Calculated properties

Na4GeO4 in P-1, at a temperature of 600 K / r2SCAN meta-GGA / phonon thermal conductivity along the a axis 1.9 W/(m·K) / lattice thermal conductivity along [010] 2.0 W/(m·K) / κ_lat (c axis) 2.0 W/(m·K)
Zr2Ge in I4/mcm / r2SCAN meta-GGA (remark: without LO-TO splitting) / ω_max(Γ) 258 1/cm
interface of In0.4375Al0.375Ga0.1875P with GaAs1−xPx (x = 0.5625), strained to GaAs (001) / HSE06+SOC / conduction-band offset (GaAs0.4375P0.5625 minus In0.4375Al0.375Ga0.1875P) 0.0950 eV / valence-band offset (In0.4375Al0.375Ga0.1875P minus GaAs0.4375P0.5625) -0.536 eV / computed band gap Eg of In0.4375Al0.375Ga0.1875P 2.15 eV / computed band gap Eg of GaAs0.4375P0.5625 1.71 eV
MoTe2 in P-6m2, I on Te's site, site 2h at 1/3 2/3 0.08 / r2SCAN+rVV10 with HSE06 band edges / 0–0 transition energy for hole capture starting from charge state 0 1.05 eV / E_rel (h⁺ capture at q = 0) 0.11 eV / average phonon energy for hole capture in charge state 0 22 meV / S (Huang–Rhys, lower bound) for h⁺ capture at q = 0 5.1 / classical barrier for nonradiative hole capture in charge state 0 1.92 eV / luminescence band maximum for radiative capture of a hole by the defect with charge 0 0.93 eV
Ca4Ta6O19 in I23 / HSE06, of the electrons alone, at long wavelengths / n_max − n_min 0.000 / refractive index n 1.949
ordered ZnVSe1.5S1.5 in Pm / r2SCAN meta-GGA / cell volume per atom 20.6 Å3/atom
La4Ag2C in C2/m / r2SCAN meta-GGA / number of electrons in occupied 2p states per C atom 3.1 / EF-referenced center of mass of the occupied C 2p partial DOS -1.75 eV
TiAlGe in Cmcm / r2SCAN meta-GGA / magnitude of CQ(Al) 3.14 MHz / highest ν_NQR(Al) 0.932 MHz / principal component of the electric field gradient at the germanium site 13.0 ×10²¹ V/m² / EFG asymmetry parameter η at the Ge site 0.50 / magnitude of CQ(Ge) 61.8 MHz / highest ν_NQR(Ge) 10.1 MHz